{"compound": "LaPt2CdIn", "space_group": "No. 119", "method": "r²SCAN", "total magnetic moment [μB/formula unit]": 0.00}
{"compound": "TiNb2Mn3", "space_group": "No. 123", "method": "LDA", "total magnetic moment [μB/formula unit]": 0.00}
{"compound": "TaMnH", "space_group": "No. 38", "method": "PBEsol", "remark": "another spin order may be lower", "magnetic moment per formula unit [μB]": 1.35}
{"compound": "Nb9O18I10", "space_group": "No. 2", "method": "r2SCAN+rVV10", "magnetic moment per formula unit [μB]": 0.00}
{"compound": "GeSi7", "space_group": "No. 217", "method": "r2SCAN+rVV10", "net magnetic moment per formula unit [μB]": 0.00}
{"compound": "Li4NiCuN2", "space_group": "P-3m1", "method": "r²SCAN", "net magnetic moment [μB/formula unit]": 1.02}
{"compound": "LuBeGe", "space_group": "No. 187", "method": "r²SCAN", "total spin moment [μB/formula unit]": 0.00}
{"compound": "Ba2Pd2Sn", "space_group": "No. 15", "method": "r²SCAN", "net moment [μB per formula unit]": 0.00}
{"compound": "MgCdZn2O4", "space_group": "No. 31", "method": "r²SCAN", "magnetic moment [μB per formula unit]": 0.00}
{"compound": "IrNiCu", "space_group": "No. 156", "method": "PBEsol", "remark": "another spin order may be lower", "magnetic moment per formula unit [μB]": 0.62}
{"compound": "Li2HgO2", "space_group": "R-3m", "method": "r²SCAN", "net moment per formula unit [μB]": 0.00}
{"compound": "AuCuMn2As2", "space_group": "No. 115", "method": "PBEsol", "remark": "another spin order may be lower", "magnetic moment per formula unit [μB]": 6.73}
{"compound": "LuPtAl", "space_group": "No. 62", "method": "r²SCAN", "net magnetic moment [μB per formula unit]": 0.00}
{"compound": "TlAgMnCl4", "space_group": "No. 11", "method": "r2SCAN+U+rVV10", "net magnetic moment per formula unit [μB]": 0.00}
{"compound": "SrCuAsN", "space_group": "No. 129", "method": "r²SCAN", "magnetic moment [μB/formula unit]": 0.00}
{"compound": "CoAgCu2", "space_group": "No. 3", "method": "PBEsol", "remark": "another spin order may be lower", "total spin moment [μB/formula unit]": 1.51}
{"compound": "Sr2MgGe2O7", "space_group": "P-421m", "method": "r²SCAN", "magnetic moment [μB per formula unit]": 0.00}
{"compound": "Ti4Nb2S9", "space_group": "No. 164", "method": "r2SCAN+rVV10", "remark": "the magnetic order is undecided", "net moment [μB/formula unit]": 0.99}
{"compound": "LiAs5O12", "space_group": "No. 11", "method": "HSE06", "magnetic moment [μB/formula unit]": 0.00}
{"compound": "Ba3Ga2O5F2", "space_group": "No. 139", "method": "r²SCAN", "magnetic moment [μB/formula unit]": 0.00}
{"compound": "Mn6AlGe", "space_group": "P4/mmm", "method": "r²SCAN", "net moment [μB/formula unit]": 3.11}
{"compound": "CsTaWO6", "space_group": "Ima2", "method": "r²SCAN", "net moment [μB per formula unit]": 0.00}
{"compound": "BeB2O4", "space_group": "No. 33", "method": "r²SCAN", "magnetic moment [μB per formula unit]": 0.00}
{"compound": "Mn3CoSe4", "space_group": "No. 215", "method": "PBEsol", "remark": "not the ground state; doubtful", "net moment [μB/formula unit]": 11.90}